compound; space group; system; experiment; method; remark; result
InSbSe2Te; P3m1; -; -; rev-vdW-DF2; -; lowest zone-centre optic mode frequency (negative when imaginary) 38.43 cm-1
Bi1 Sb1 Zr6; Pm-3, no. 200; Cd replacing Bi (CdBi), sublattice concentration 1/4; -; DFT-HSE06; -; density of states within about 0.4 eV of the Fermi energy 1.000 states/eV per atom
B1 Pt1 Rh3; C2/m, no. 12; -; -; DFT-r2SCAN; -; "absolute local spin moment on Pt including SOC 0.36 μB; total spin magnetic moment with spin-orbit coupling 1.88 μB per formula unit"
SrGa4 (112) (I4/mmm)/HfSe2 (0001) (P-3m1) interface; -; -; -; r²SCAN+rVV10; -; "closest atomic contact across the interface 2.61 angstrom; dipole-induced potential shift at the interface -1.22 eV"
Ga3 O7 V1; R3m, no. 160; temperature: 300; -; PET-MAD, anharmonic (SCPH), on a structure that the potential relaxed and DFT didn't; -; "lowest static phonon frequency in the supercell at 300 K (SCPH, machine-learned potential) 32 cm-1; static frequency of the softest cell-doubling mode at 300 K (SCPH, machine-learned potential) 42 cm-1; σ^A (300 K, SCPH, MLIP, incl. zero-point motion) 0.23; vibrational free energy at 300 K from SCPH with a machine-learned potential 46.9 meV per atom; dynamical stabilization temperature (SCPH, machine-learned potential) 0.0 K; anharmonicity measure σ^A at 300 K without zero-point motion (SCPH, machine-learned potential) 0.23"
ordered Al0.25In0.5Ga0.25P0.25Sb0.75; Pm, no. 6; -; -; r²SCAN+D3(BJ); -; volume 29 Å³/atom
C16H17NO5; P-1, no. 2; -; -; r²SCAN+rVV10; -; "conduction-band density-of-states effective mass 4.4 m_e; N_c at 300 K 2.3e+20 cm⁻³; energy distance from the lowest conduction band to the next 0.02 eV; hole eff. mass 11 m_e; valence band DOS mass 7.3 m_e; effective valence band density of states (300 K) 4.9e+20 cm⁻³"
Na2Cu(SO4)2·6H2O; P21/c, no. 14; -; -; r²SCAN+U; -; m(Cu) 0.78 μB
Au1 Ni1 Pd2 Sn4; P-3m1, no. 164; -; -; DFT (LDA); -; computed bandgap 0.0 eV
Cl6 Tl1 V2; C2/m, no. 12; -; -; DFT-HSE06; -; computed bandgap 0.9 eV
Ir2 Zn3 Zr3; P-62m, no. 189; -; -; DFT-r2SCAN; -; "V_zz(Zr) 10.3 ×10²¹ V/m²; asymmetry parameter of the electric field gradient at Zr 0.20; magnitude of C_Q(Zr) 43.9 MHz; highest ν_NQR(Zr) 13.1 MHz; V_zz(Zn) -3.97 ×10²¹ V/m²; asymmetry parameter of the electric field gradient at Zn 0.97"
Cu2 Hg1 Se4 Si1; Pmn21, no. 31; -; -; DFT-r2SCAN; -; "bulk modulus divided by modulus of rigidity 2.57; P-wave velocity V_P 4.01 km s⁻¹; transverse wave speed c_T 2.03 km s⁻¹; Debye velocity 2.28 km s⁻¹; θ_D 240 K; κ_min 0.56 W m-1 K-1"
Ta7 V6; R-3m, no. 166; -; -; DFT-r2SCAN; -; "V–V nearest-neighbor distance 2.48 angstrom; Ta–Ta nearest-neighbor distance 2.55 angstrom; NN Ta–V separation 2.61 angstrom"
MgSb2O6 (100) (P42/mnm)/SrSi6N8 (100) (Imm2) interface; -; -; -; r²SCAN+rVV10 with HSE06 band edges; -; "valence band offset (MgSb2O6 relative to SrSi6N8) -1.68 eV; conduction band offset (MgSb2O6 relative to SrSi6N8) -2.85 eV"
Fm-3m YSb(100) on P42/mnm ZnF2(100); -; -; -; r²SCAN+rVV10 with HSE06 band edges; this method failed a lab check: a barrier's change between two metals on one substrate; "Schottky barrier height for electrons 0.47 eV; Schottky barrier height for holes 5.68 eV"
spinel CdIn2O4; Fd-3m, no. 227; for T = 300 K; -; DFT-r2SCAN; -; "percentage ratio of third-order to harmonic forces under classical thermal sampling 18; four-phonon share of heat-carrying phonon scattering in per cent 5; percentage contribution of tunneling to thermal conductivity 3"
Al1 N2 S1 Zr4; P-6m2, no. 187; -; -; DFT-r2SCAN; -; "elastic tensor component C11 267 GPa; elastic tensor component C12 108 GPa; elastic tensor component C13 107 GPa; elastic tensor component C33 285 GPa; elastic tensor component C44 123 GPa"
RbInAs; C2/m; -; -; DFT-r2SCAN; -; r2SCAN-calculated gap in the absence of spin-orbit effects 0.71 eV
Al3 Mn2 Ni1; P4/mmm, no. 123; -; -; DFT-HSE06; doubtful; "second-order elastic constant C44 95.14 GPa; Poisson's ratio (Voigt–Reuss–Hill average) 0.180; longitudinal sound speed in the polycrystalline material 6.353 km s⁻¹; polycrystalline shear wave velocity 3.968 km s⁻¹; Θ_D (elastic) 536.6 K"
Be1 Hg3 S2 Se2; Fmm2, no. 42; -; -; SevenNet-0+D3(BJ) (machine-learned potential); -; lowest zone-centre optic mode frequency (negative when imaginary) 22.73 cm-1
defect chalcopyrite CdGa2Te4; -; -; -; DFT-r2SCAN; -; net magnetization 0.0 μB/atom
(2-1-13)-oriented Bi1 Mg2 Mn1 O6 surface; R3, no. 146; outermost layer Bi, subsurface 2 O and, on the other side, outermost layer Mg, subsurface O; -; DFT-r2SCAN; -; "γ_avg 0.87 J m-2; mean tensile surface stress averaged over in-plane directions 0.2 N/m"
Al1 Cu1 Se4 Sn1; I-4, no. 82; vacancy on the Al sublattice (VAl); -; DFT-HSE06; further charges may be stable; "(3-/2-) defect level above the top of the valence band 1.34 eV; (3-/2-) defect level below the bottom of the conduction band 0.25 eV"
Bi2ZnB2O7; Pba2; on the r2SCAN structure; Bi2ZnB2O7 (phase not stated): band gap = 3.03 eV; DD-RSH-CAM with spin-orbit coupling; -; computed bandgap 4.4 eV
Ca2 Ga3 Mg1 Rh4; P-4m2, no. 115; -; -; DFT-r2SCAN; -; volume 18 Å³/atom
benitoite-type KMgP3O9; -; Cl replacing O (ClO), 12l Wyckoff site, x = 0.07, y = 0.41, z = 0.12; -; DFT-HSE06; -; "(-/+) defect level above the top of the valence band 4.15 eV; (-/+) defect level below the bottom of the conduction band 2.87 eV"
C5H18CeClO10; P-1; -; -; r²SCAN+rVV10; -; m(Ce) 0.95 μB
largely disordered IrPb on an amorphous Al2O3 substrate, with 7 O/nm² at the interface; -; -; -; r²SCAN with HSE06 band edges; "a learned potential made the glass; doubtful"; Schottky barrier height for holes 3.026 eV
As1 Ba2 Bi3 Pd4; P-4m2, no. 115; -; -; r²SCAN+rVV10; -; "6p orbital population per Bi atom (occupied states) 3.7; centroid of the occupied Bi 6p PDOS (E_F = 0) -2.88 eV; 4s orbital population per As atom (occupied states) 1.8; centroid of the occupied As 4s PDOS (E_F = 0) -10.75 eV; 4p orbital population per As atom (occupied states) 3.8; centroid of the occupied As 4p PDOS (E_F = 0) -2.98 eV"
Si1 Ta7; Im-3m, no. 229; -; -; DFT-r2SCAN; -; "volumetric mass density 15.52 g/cm^3; energy relative to competing phases 131 meV per atom; E_coh per atom 7.66 eV per atom; electronic density of states at the Fermi level N(E_F) 0.66 per eV per atom"
B4 Mg3 Mn5 O16; P1, no. 1; -; -; DFT-HSE06; -; largest absolute integrated magnetization in any Mn atomic sphere 4.12 μB
SrBi2S4; Cmcm; -; -; rev-vdW-DF2; -; volume 26 Å³/atom